Within r²SCAN, orthorhombic VMo₃P₂ in Immm is found to have an ε_1 at 633 nm of 3.0 and an ε″(633 nm) of 30.